DFT results

| Compound | Symmetry | Theory | Remark | Result |
|---|---|---|---|---|
| tetragonal TaPd | P4/nmm | PET-OMAD-S (machine-learned potential) | - | cell volume 64.51 Å³; number of formula units Z 2 |
| YbLu3Co8 | P-4m2 | MACE-MPA-0 (machine-learned potential) | - | unit cell volume 178.5 Å³; number of formula units Z 1 |
| tetragonal FeCoPd | I4mm | PET-OMat-S (machine-learned potential) | doubtful: it relaxed to a cell whose proportions differ from the given one's by over 8% | unit cell volume (Z = 2) 77.94 Å³ |
| Zr2Ge | P4/nmm | optPBE-vdW | - | volume of the conventional unit cell 122.5 Å³; number of atoms in the cell 6 |
| rhombohedral AgNiPCl | R3m | PET-OMat-S (machine-learned potential) | - | cell volume (hexagonal axes, 12 atoms) 208.4 Å³; volume per atom 17.36 Å³ |
| rhombohedral LiLuC₂O₆ | R3̄ | WC | - | cell volume (hexagonal axes) 308.7 Å³; number of formula units Z 3 |
| orthorhombic Cs₃NaTe₄ | Immm | PBEsol | - | volume of the conventional unit cell 752.4 Å³; number of formula units Z 2 |
| rhombohedral Li₃Sc₃TcO₈ | R3̄m | r²SCAN | - | cell volume V (hexagonal axes) 484.6 Å³; number of atoms in the cell 45; volume per atom 10.77 Å³ |
| tetragonal CuAgMnSiTe₄ | I4̄ | r²SCAN | - | cell volume V 462.2 Å³; number of formula units Z 2 |
| SrAg2Pb2 | P4/nmm | LDA | - | unit cell volume (Z = 2) 256.1 Å³; volume per atom 25.61 Å³ |
| tetragonal TaPt₆Sn | P4/mmm | r2SCAN+rVV10 | - | unit cell volume (Z = 1) 126.8 Å³ |
| RaReH9 | P63/mmc | r²SCAN | - | unit cell volume (22 atoms) 242.4 Å³ |
| trigonal WNbMo₄ | P3̄m1 | PET-OMat-S (machine-learned potential) | - | volume of the conventional unit cell (Z = 1) 97.33 Å³ |
| tetragonal Pb₂HfTiO₆ | P4/mmm | PBE+U | - | volume of the conventional unit cell 135.2 Å³; number of formula units Z 1 |
| trigonal Cd₃Hg₂Zn₃S₈ | P3m1 | PBEsol+D3(BJ) | - | unit cell volume 354.8 Å³; number of formula units Z 1 |
| tetragonal SmBiPo | P4/nmm | r2SCAN+rVV10 | - | unit-cell volume (6 atoms) 189.0 Å³ |